Computed values

Q: What does DFT (r2SCAN) give for YNi5Ge3 (space group Pnma)?
A: The formation energy from the elements is -0.52 eV per atom.

Q: What does r²SCAN with HSE06 band edges give for a Tl antisite on the S site in Tl3BS3 (space group P21/m) (2e Wyckoff site, (x, y, z) = (0.33, 0.25, 0.57)) (remark: further charges may be stable)?
A: The (3+/+) charge transition level above the VBM is 1.03 eV, the (3+/+) charge transition level below the CBM is 0.73 eV, the (+/-) charge transition level above the VBM is 1.53 eV and the (+/-) charge transition level below the CBM is 0.23 eV.

Task: estimate the r²SCAN with HSE06 band edges result for a vacancy on the O sublattice in Zn2OS (space group I-42d) (remark: further charges may be stable).
Answer: ZPL (e⁻ capture at q = +1) 1.53 eV, Franck-Condon shift dFC for capture of an electron by a center of charge +1 1.10 eV, mean energy of the phonons coupled to electron capture by a center of charge +1 19 meV, Huang–Rhys factor (lower bound) for electron capture in the +1 charge state 59.1 and classical barrier for electron capture by multiphonon emission at a center of charge +1 0.04 eV

Task: estimate the DFT (r2SCAN) result for CaPdGe (space group Pnma).
Answer: Vzz(Ca) 0.60 ×10²¹ V/m², η of the EFG at Ca 0.27, absolute value of the nuclear quadrupole coupling constant of calcium 0.594 MHz, position of the highest-frequency peak in the calcium NQR spectrum 0.126 MHz, Vzz(Pd) 6.90 ×10²¹ V/m² and η of the EFG at Pd 0.32

Task: estimate the r²SCAN+rVV10 with HSE06 band edges result for Hf replacing Zr in ZrS2 (zirconium disulfide) (space group R-3m) (in the growth regime where the defect forms most readily).
Answer: formation energy in the +2 charge state with the Fermi level at the valence band maximum 0.87 eV and formation energy in the 0 charge state with the Fermi level at the valence band maximum 0.00 eV

Q: What does r²SCAN+rVV10 give for ordered GeSe0.75S0.25 (space group P-1)?
A: The shear modulus G is 21 GPa and the Young's modulus of elasticity is 51 GPa.

Task: estimate the DFT (r2SCAN) result for Sr2Ca2Ni3C5 (space group C2/m).
Answer: optical absorption per unit volume of a small spherical particle in water between 400 and 700 nm 19 μm²/μm³ and optical absorption per unit volume of a small spherical particle in water between 700 and 1350 nm 7.0 μm²/μm³

Task: estimate the r²SCAN and HSE06 result for NaCu3F7 (space group C2/c).
Answer: static dielectric constant ε0 6.2